Computed values

According to r2SCAN+rVV10, monoclinic Ba3CeTh2As6 (C2/m) has a mean atomic volume of 31.3 A^3/atom. According to r2SCAN+rVV10, orthorhombic CoSe (cobalt(II) selenide) (Pmmn) has a (ρλ)_max (worst transport axis) of 79.1 ×10⁻¹⁶ Ω m². According to r2SCAN meta-GGA, LuMoO4 (P2/c) has a lowest optical phonon frequency at Γ of 109 cm^-1. At the HSE06 hybrid DFT level, a Cd-on-Cu substitution in tetragonal La4CuZn (P4/mmm) (1 in 4) shows a DOS within ~0.4 eV of E_F of 0.934 states/eV per atom. According to r2SCAN+D3(BJ), orthorhombic Al3GaP2As2 (Amm2) (remark: without LO-TO splitting) has a highest phonon wavenumber at q = 0 (without LO–TO splitting) of 430 cm^-1. According to r2SCAN+U+rVV10, cubic Cs2LiFeBr6 (Fm-3m) has an energy above hull (E_hull) of 12 meV/atom and a crystallographic density D_x of 4.48 g cm⁻³. According to r2SCAN meta-GGA, cubic Sr6TiO8 (Fm-3m) (at 300 K) has a phonon frequency below which 50% of the heat is carried of 55 cm^-1 and a phonon frequency below which 90% of the heat is carried of 166 cm^-1. At the r2SCAN+U level, Co5V2O8(OH)4 (C2/m) shows an average QTAIM atomic volume of Co of 9.0 Å³, an average QTAIM atomic volume of V of 7.5 Å³, an average QTAIM atomic volume of O of 13.1 Å³ and an average QTAIM atomic volume of H of 2.0 Å³. At the HSE06 hybrid DFT level, boron occupying Ge or Si lattice sites at the interface of Si0.75Ge0.25 on (110)-oriented silicon (1.19×10¹⁴ per cm²) (remark: the alloy is an ordered stand-in) shows an energy on the substitutional site in the interior of Si relative to the main interface site of 0.13 eV, a total energy with the impurity replacing Si in the first atomic layer of Si0.75Ge0.25 minus that with it at the main interface site of 0.00 eV, an energy for Si-site substitution in the second Si0.75Ge0.25 atomic layer with respect to the main interfacial site of 0.00 eV and a ΔE (substituting for Ge in bulk Si0.75Ge0.25, relative to the main interface site) of -0.05 eV. According to r2SCAN meta-GGA, In2Ga2PAs3 (R3m) has a minimum optical phonon frequency ω_min at the Γ point (imaginary modes negative) of 39.98 cm^-1. According to r2SCAN meta-GGA, triclinic Ca4Ti4GeSi3O20 (P1) has a max. EO coefficient r_ij of 41.5 pm/V, a maximum n³r of 421 pm/V and a largest n³r divided by the dielectric constant along the field of 4.72 pm/V. At the HSE06 hybrid DFT level, C in place of Si at the interface of CoSi2(001) on Si(001), with half a plane of Co (1.69×10¹⁴ per cm²) (remark: another sort of site lies lower; the contact is strongly strained; a lone dopant may differ; an idealized interface; the same calculation in r2SCAN failed its lab check) shows a segregation energy relative to bulk silicon of -0.16 eV, an interface segregation energy with respect to a bulk-like site in CoSi2 of -2.46 eV and a site energy inside CoSi2 with respect to that inside Si of 2.30 eV. At the PET-OMat-S (machine-learned potential) level, a rhombohedral Ca4S3(10-11) slab (R-3m) (10.2 Å film) shows a γ_surf of 0.81 J/m2. At the HSE06 hybrid DFT level, an orthorhombic KCO2H(100) slab (Cmcm) (11.7 Å film) shows a CBM depth below vacuum of 1.65 eV. According to HSE06 hybrid DFT, p-type conduction in monoclinic Bi2(SeO3)3 (bismuth selenite) (P21/c) (remark: The holes are so heavy that they may hop rather than move in bands, which the calculation assumes) has a thermopower at 300 K for a doping level of 1e+18 cm⁻³ of 700 μV/K, a thermopower at 300 K for a doping level of 1e+19 cm⁻³ of 501 μV/K, a thermopower at 300 K for a doping level of 1e+20 cm⁻³ of 303 μV/K and a thermopower at 300 K for a doping level of 1e+21 cm⁻³ of 104 μV/K. At the r2SCAN+U+rVV10 level, monoclinic MnGa2Cl8 (Pc) shows a Mn local moment of 4.49 Bohr magnetons. At the r2SCAN+rVV10 level, trigonal ordered Rb0.5K2.5Bi (P3m1) shows a mean atomic volume of 45.1 A^3/atom. According to r2SCAN+U, beta-ferric molybdate has a principal EFG component V_zz at the Fe site of 0.50 ×10²¹ V/m² and an electric field gradient asymmetry η at the iron nucleus of 0.29. According to r2SCAN+rVV10, the Zr2InN(0001)/Bi2Te3(0001) interface has a shortest nearest-neighbour distance across the interface of 2.76 Å. According to r2SCAN meta-GGA, tetragonal V4CrSi3 (I4/mcm) has a logarithmic volume derivative of the magnetic moment of 4.49 and an inverse volume compressibility of 191 GPa. According to r2SCAN meta-GGA, rhombohedral Y8CSe3S3 (R-3m) has an Y–C nearest-neighbor distance of 2.52 Å, an Y–S nearest-neighbor distance of 2.71 Å and an Y–Se nearest-neighbor distance of 2.87 Å. According to r2SCAN+U, scaled to measurement, low-pressure magnesium boron nitride has a Mn²⁺ emission energy (r2SCAN+U) of 2.24 eV. At the r2SCAN meta-GGA level, orthorhombic NbVMo (Imma) shows a R(450 nm) of 61 %, a R(550 nm) of 63 %, a R(633 nm) of 62 % and a R(650 nm) of 62 %. According to r2SCAN meta-GGA, orthorhombic SrIr6In6 (Immm) has a plasma energy ħω_p of 3.61 eV, an rms band velocity at the Fermi level of 3.51 ×10⁵ m/s, a product of electrical resistivity ρ and carrier mean free path λ of 15.5 ×10⁻¹⁶ Ω m², a smallest principal plasma frequency of 2.33 eV, a plasma frequency along the direction where it is highest of 5.28 eV and a ρ_0λ along the best axis of 8.78 ×10⁻¹⁶ Ω m². At the DFT (PBEsol) level, D019 Ti3Sn (P63/mmc) shows a mean atomic volume of 17.4 A^3/atom. According to r2SCAN meta-GGA, tetragonal Mn5SiB2 (I4/mcm) has a thermal pressure slope ∂P_th/∂T along a at 300 K of 5.0 MPa/K, a thermal pressure slope ∂P_th/∂T along b at 300 K of 5.0 MPa/K and a c-axis thermal pressure coefficient at 300 K of 4.6 MPa/K. At the r2SCAN+rVV10 level, tetragonal Sn4BiSb5 (I4/mmm) shows a (ρλ)_max (worst transport axis) of 11.8 ×10⁻¹⁶ Ω m². At the HSE06 hybrid DFT level, monoclinic LaMoO4 (C2/c) shows a calculated lowest direct bandgap of 1.43 eV and a crystallographic density D_x of 6.06 g cm⁻³. At the HSE06 hybrid DFT level, F migration by the interstitial mechanism in ZnO (wurtzite, charge -1) (remark: this method missed its lab check) shows a migration barrier in the (0 0 1) plane of 0.77 eV. According to HSE06 hybrid DFT, the (100) face of tetragonal Li2CaGeO4 (lithium calcium germanate) (I-42m) (terminated by 2 O over Li2CaGe, from the bulk band edges) has a surface ionization potential of 8.83 eV. At the DFT-LDA level, a neutral B interstitial in triclinic YCu11Zn (P-1) (26-atom cell) shows a DOS within ~0.4 eV of E_F of 0.403 states/eV per atom. At the HSE06 hybrid DFT level, LiIO3 (P63) (at 10 GPa) shows a calculated direct gap E_g,dir of 4.699 eV.